We ran r2SCAN+U on rhombohedral Sr2V(BO3)2 [R-3m] and found that its enthalpy of formation is -2.93 eV/atom.
When trigonal SiS2F12 [P-3] is calculated with r2SCAN+rVV10, the enthalpy of formation is -2.33 eV/atom.
When Cu2CdGeTe4 [I-42m] is calculated with HSEsol, the enthalpy of formation is -0.27 eV/atom.
We ran DFT (LDA) on triclinic C5H6N2S5 [P-1] (remark: doubtful: it includes the strain energy of another functional's geometry) and found that its enthalpy of formation is -0.08 eV/atom.
We ran DFT (LDA) on rhombohedral bismuth tin arsenide (Bi2Sn3As6) [R3m] (remark: doubtful: it includes the strain energy of another functional's geometry) and found that its enthalpy of formation is -0.02 eV/atom.
When monoclinic Zn4SeTeS2 [Cm] is calculated with PET-OMat-S (machine-learned potential), the enthalpy of formation is -0.66 eV/atom.
When hexagonal manganese iron silicide (MnFeSi) [P-62m] is calculated with DFT (r2SCAN), the enthalpy of formation is -0.34 eV/atom.
When hexagonal LiHgBO3 [P-6] is calculated with DFT (r2SCAN), the enthalpy of formation is -1.79 eV/atom.
When rhombohedral Pb3CdSTe3 [R3m] is calculated with MS2 (remark: doubtful: it includes the strain energy of another functional's geometry), the enthalpy of formation is -0.37 eV/atom.
When tetragonal barium lanthanum copper sulfide (BaLa2CuS5) [I4/mcm] is calculated with DFT-PBEsol, the enthalpy of formation is -1.79 eV/atom.
We ran PET-OMat-S (machine-learned potential) on monoclinic TaMoVCrC2 [Pm] (2:2 superlattice) and found that its enthalpy of formation is -0.34 eV/atom.
We ran SCAN on rhombohedral strontium magnesium selenide (SrMgSe2) [R-3m] (remark: doubtful: it includes the strain energy of another functional's geometry) and found that its enthalpy of formation is -1.83 eV/atom.
We ran DFT-PBEsol on Ti5Cu8Ga3 [Pm-3m] and found that its enthalpy of formation is -0.19 eV/atom.
We ran DFT (r2SCAN) on orthorhombic Nb-Pt compound Nb5Pt [Cmmm] and found that its enthalpy of formation is -0.24 eV/atom.
We ran hybrid DFT (HSE06) on orthorhombic Nb-Ru-Mo compound NbRuMo2 [Imm2] and found that its enthalpy of formation is -0.04 eV/atom.
When trigonal bismuth magnesium oxide (Bi2Mg4O9) [P-3c1] is calculated with DFT (r2SCAN), the enthalpy of formation is -2.04 eV/atom.